{"compound": "hexagonal Ti3WC4", "space_group": "P6_3/mmc", "method": "DFT (r2SCAN)", "cell volume V [Å³]": 161.9, "number of atoms in the cell": 16}
{"compound": "Ca2HgO2Cl2", "space_group": "C2/m", "method": "DFT (LDA)", "cell volume [Å³]": 267.2, "number of formula units Z": 2}
{"compound": "orthorhombic ordered GaSe0.5S0.5", "space_group": "Pmn2_1", "method": "rSCAN", "unit cell volume [Å³]": 196.8, "number of atoms in the cell": 8}
{"compound": "rhombohedral Rb2PuF6", "space_group": "R-3m", "method": "r²SCAN+rVV10", "unit cell volume (hexagonal axes, Z = 3) [Å³]": 842.4}
{"compound": "Li3FeN2", "space_group": "I-42d", "method": "hybrid DFT (HSE06)", "unit cell volume (24 atoms) [Å³]": 217.9, "volume per atom [Å³]": 9.080}
{"compound": "triclinic La12Ga20O47Se", "space_group": "P1", "method": "hybrid DFT (HSE06)", "unit-cell volume [Å³]": 1032, "number of atoms in the cell": 80}
{"compound": "orthorhombic vanadium monoselenide", "space_group": "Cmcm", "method": "mBEEF", "cell volume [Å³]": 147.2, "number of atoms in the cell": 8}
{"compound": "trigonal SrPdPt2Ge2", "space_group": "P-3m1", "method": "DFT (r2SCAN)", "unit cell volume (6 atoms) [Å³]": 115.9, "volume per atom [Å³]": 19.32}
{"compound": "cubic La4CTe4", "space_group": "P-43m", "method": "r²SCAN+rVV10", "volume of the conventional unit cell (9 atoms) [Å³]": 286.7, "volume per atom [Å³]": 31.86}
{"compound": "Cs2CdSnTe4", "space_group": "I-4", "method": "DFT (r2SCAN)", "cell volume [Å³]": 709.9, "number of atoms in the cell": 16}
{"compound": "cubic MgCuAs", "space_group": "F-43m", "method": "DFT (r2SCAN)", "volume of the conventional unit cell (Z = 4) [Å³]": 202.2, "volume per atom [Å³]": 16.85}
{"compound": "triclinic Fe3As2O8", "space_group": "P-1", "method": "MACE-MPA-0 (machine-learned potential)", "volume of the conventional unit cell (Z = 1) [Å³]": 172.4}
{"compound": "orthorhombic Ca2MgO3", "space_group": "Immm", "method": "PET-MAD-S 1.6 (machine-learned potential)", "unit cell volume [Å³]": 147.8, "number of atoms in the cell": 12, "volume per atom [Å³]": 12.32}
{"compound": "trigonal ordered Si0.25Ge0.75O2", "space_group": "P3m1", "method": "rigid-ion Morse (force field)", "unit cell volume (12 atoms) [Å³]": 237.9}
{"compound": "monoclinic C16H17NO", "space_group": "Pc", "method": "r²SCAN+rVV10", "cell volume V [Å³]": 606.9, "number of formula units Z": 2}
{"compound": "cubic LiMoOsAl", "space_group": "F-43m", "method": "mBEEF", "conventional cell volume [Å³]": 214.5, "number of formula units Z": 4}